DFT results

compound & symmetry & case & functional & remark & result \\
\hline
CsRbCa2Bi2 & P4mm & neutral Cs vacancy, 24-atom cell & HSE06 & doubtful & total spin magnetic moment of the cell 1 μ_B \\
LiH₂I & No. 11 & (001) biaxial strain, ε = +1.5% & HSE06+BSE & - & lowest direct exciton binding energy 1.160 eV; EX (lowest bright state) 4.618 eV; index of refraction at 589 nm (excitons included) 2.006 \\
BaYCuCoO₅ & No. 99 & - & GW (G0W0@HSE06) & - & renormalisation factor Z at the valence-band maximum 0.77; quasiparticle renormalization factor Z at the CBM 0.74 \\
LaInGeS₄ & No. 4 & - & HSE06 & - & theoretical E_gap 2.2 eV \\
PbInBrF₂ & No. 11 & - & r²SCAN+rVV10 shifted to the HSE06 gap & - & direct absorption onset at α = 1 μm⁻¹ 3.37 eV; theoretical absorption edge offset above Eg 0.16 eV; direct absorption onset at α = 10 μm⁻¹ 3.60 eV; 589 nm absorption coefficient due to k-conserving transitions 0.00 per μm; ideal solar cell efficiency for a 0.5 μm thick absorber with direct absorption only 1.8 % \\
LiScTeSe & No. 156 & - & r²SCAN+rVV10 & - & Sc quadrupolar coupling constant CQ (absolute value) 2.24 MHz; highest pure quadrupole resonance frequency of scandium 0.481 MHz; Te-site Vzz -0.059 ×10²¹ V/m²; asymmetry parameter η of the Te EFG tensor 0.00; Se-site Vzz -0.95 ×10²¹ V/m²; asymmetry parameter η of the Se EFG tensor 0.00 \\
Tl2CO3 & C2/m & - & r²SCAN+rVV10 & - & one-dimensional r.m.s. amplitude of vibration of thallium atoms at 0 K 0.044 angstrom; one-dimensional r.m.s. amplitude of vibration of carbon atoms at 0 K 0.060 angstrom; one-dimensional r.m.s. amplitude of vibration of oxygen atoms at 0 K 0.075 angstrom \\
FrZn₂HP₂O₈ & No. 64 & - & r2SCAN & - & theoretical E_gap 4.6 eV \\
MgGeSi2N4 & I-4 & - & r2SCAN & - & V/N 11 Å³/atom \\
Ru₂HfSi & No. 225 & substitutional indium on the silicon site (In_Si) & HSE06 & - & (0/−1) charge transition level above the VBM 0.00 eV; (0/−1) charge transition level below the CBM 0.84 eV \\
Fe6Al5Ge & P2/m & - & r2SCAN & - & V/N 13 Å³/atom \\
layered perovskite Sr2RuO4 & I4/mmm & (001) surface, 6.3 Å film & r2SCAN & - & work function φ 2.6 eV \\